Calculated properties

r2SCAN predicts that CaHfO₇Si₂ (C2, No. 5) (remark: signs depend on the cell's orientation) has a piezoelectric matrix element d34 (strain-charge form) of -12.9 pC/N and a piezoelectric matrix element d36 (strain-charge form) of 3.3 pC/N.
r2SCAN gives Mg3NbRh4 (Pmmm) a CIE L* of 79, a redness (a*) of 2, a b* (CIELAB color) of 0.00 and a CIELAB chroma C* of 2.
r2SCAN gives zinc succinate (C2/c, No. 15) a bulk modulus of 15 GPa.
r2SCAN predicts that Al₃Fe₄V (P4/mmm, No. 123) has a stiffness coefficient c11 of 262 GPa, a stiffness coefficient c12 of 45.5 GPa, a stiffness coefficient c13 of 82.8 GPa, a stiffness coefficient c33 of 220 GPa, a stiffness coefficient c44 of 134 GPa and a stiffness coefficient c66 of 129 GPa.
LDA gives Ni₂Ti (Cmcm, No. 63) (+2% strain along the [010] axis, no transverse cell relaxation) a computed VBM–CBM gap of 0.00 eV.
r2SCAN predicts that AcHSn (Cmcm, No. 63) has a Fermi-level density of states of 0.21 per eV per atom.
r2SCAN gives Ca₅P₆Sn₂ (Pbam, No. 55) (for T = 300 K) a 50% quantile of the κ_L-weighted phonon frequency distribution for a 100 nm grain size of 64 cm-1 and a 90% quantile of the κ_L-weighted phonon frequency distribution for a 100 nm grain size of 159 cm-1.
r2SCAN predicts that TiRhPdCu (F-43m) has an interband imaginary permittivity ε″ at 3 eV of 34 and an interband imaginary permittivity ε″ at 5 eV of 8.9.